an Al(100) [Fm$\bar{3}$m]/TlInTe$_{2}$(211) [I4/mcm] stack, fit 4 was studied in r²SCAN+rVV10, where its shortest distance across equals 2.66 Å and its interface dipole equals -0.156 eV.
Within SOGGA, tetragonal Cd$_{3}$MgS$_{3}$Se (space group #123) is found to have a reflectance at 589 nm of 30.21 %, a refractive index at 589 nm of 3.433, an extinction coefficient at 589 nm of 0.159, a refractive index at 193 nm of 1.599 and an extinction coefficient at 193 nm of 1.882.
HfTaN3 (space group R-3) was studied in HSE06+D3, where its magnetic moment equals 0.00 μB/atom.
Within r²SCAN+rVV10, tetragonal Rb$_{2}$PtI$_{2}$Cl$_{4}$ (space group #139) is found to have a distance to the next valence band of 0.00 eV.
Within Boltzmann equation in PET-MAD, on a structure that the potential relaxed and DFT didn't, tetragonal CaHfV$_{2}$O$_{8}$ (space group #82) (temperature: 300) is found to have a mean lattice thermal conductivity at 300 K by the Boltzmann equation in a learned potential of 3.04 W/(m K), a lattice thermal conductivity in its best direction at 300 K by the Boltzmann equation in a learned potential of 3.19 W/(m K), a lattice thermal conductivity in its worst direction at 300 K by the Boltzmann equation in a learned potential of 2.74 W/(m K), a ratio of the best direction's lattice thermal conductivity to the worst's at 300 K by the Boltzmann equation in a learned potential of 1.16, a mean lattice thermal conductivity with one isotope of each element at 300 K by the Boltzmann equation in a learned potential of 3.05 W/(m K) and a mean width of the phonons, as a share of their frequency, at 300 K by the Boltzmann equation in a learned potential of 1.89 %.
Within DFT-PBEsol, InGaAl2N4 (space group P-42m) (+2.4% biaxial strain in the (110) plane) is found to have a calculated band gap of 1.53 eV.
tetragonal La$_{5}$ZnIn$_{4}$ (space group #123) was studied in DFT-r2SCAN, where its plasma frequency equals 3.05 eV, its rms Fermi velocity equals 4.31 ×10⁵ m/s, its resistivity times mean free path equals 29.6 ×10⁻¹⁶ Ω m², its lowest plasma frequency equals 2.85 eV, its highest plasma frequency equals 3.15 eV and its resistivity times mean free path along best axis equals 27.8 ×10⁻¹⁶ Ω m².
N-type conduction in tetragonal CaZrV$_{2}$O$_{8}$ (space group #119) was studied in r²SCAN with spin–orbit coupling, where its Seebeck coefficient at 600 K (doping 1e+18 per cm³) equals -583 μV/K, its Seebeck coefficient at 600 K (doping 1e+19 per cm³) equals -386 μV/K, its Seebeck coefficient at 600 K (doping 1e+20 per cm³) equals -197 μV/K and its Seebeck coefficient at 600 K (doping 1e+21 per cm³) equals -62 μV/K.
tetragonal La$_{2}$Ni$_{4}$InGa$_{3}$ (space group #115) was studied in DFT-r2SCAN, where its formation energy equals -0.52 eV/atom.
Within DFT-r2SCAN, monoclinic InMoO$_{4}$F (space group #12) (6 GPa) is found to have a lowest optical phonon at the zone centre (negative if imaginary) of -45.42 cm⁻¹, a mean electronic relative permittivity of 3.372 and a long-wavelength refractive index (mean over directions) of 1.836.
The (11-21) surface of GdTa3O6 (space group P6322) was studied in DFT-r2SCAN (remark: may be polar), where its surface energy equals 1.94 J/m2.
Within r²SCAN+rVV10 with HSE06 band edges, the 4H SiC(10$\bar{1}$0)/Rb$_{2}$PtS$_{2}$(011) [Immm] heterointerface is found to have a valence offset (film less substrate) of -0.578 eV and a conduction offset (film less substrate) of 0.154 eV.
CmCl3 (space group P63/m) (at 300 K) was studied in DFT-r2SCAN, where its lattice thermal conductivity within one 100 nm grain (a) equals 1.2 W/(m K), its lattice thermal conductivity within one 100 nm grain (b) equals 1.2 W/(m K) and its lattice thermal conductivity within one 100 nm grain (c) equals 2.1 W/(m K).
Within HSE03, tetragonal ScNb$_{4}$Cu (space group #123) is found to have a density of states within about 0.2 eV of the Fermi level of 0.870 states/eV per atom.
Within DFT-r2SCAN, orthorhombic LaRhGe$_{2}$ (space group #71) is found to have an absorption of a small sphere in water (400 to 700 nm) of 14 μm²/μm³ and an absorption of a small sphere in water (700 to 1350 nm) of 6.4 μm²/μm³.
Within r²SCAN+rVV10, tetragonal RuInGa$_{2}$ (space group #113) is found to have a density of 7.77 g/cm³, an energy above competing phases of 7 meV/atom and a cohesive energy of 4.19 eV/atom.